First-principles data

When S-site F in ordered CuInTe0.5S1.5 in C2 (4c site (0.25, 0.73, 0.73)) is calculated with DFT-HSE06, the (+1/0) thermodynamic transition level above the valence band edge is 1.03 eV and the donor ionization energy (+1/0) is 0.01 eV. We ran DFT-HSE06 on Te-site Br in BiSiTe3 in P-31m and found that its (+1/−1) thermodynamic transition level above the valence band edge is 0.86 eV and its (+1/−1) thermodynamic transition level below the conduction band edge is 0.32 eV. When Cu-site Ho in CuBS2 in I-42d is calculated with DFT-HSE06 (remark: further charges may be stable; 4f levels left out), the (+2/0) thermodynamic transition level above the valence band edge is 1.73 eV and the (+2/0) thermodynamic transition level below the conduction band edge is 1.04 eV. We ran r2SCAN with HSE06 band edges on Cu-site Cr in Cu3PSe4 in I-42m (Wyckoff 4d, x = 0, y = 0.5, z = 0.25) and found that its (+1/0) thermodynamic transition level above the valence band edge is 0.65 eV and its donor ionization energy (+1/0) is 0.30 eV.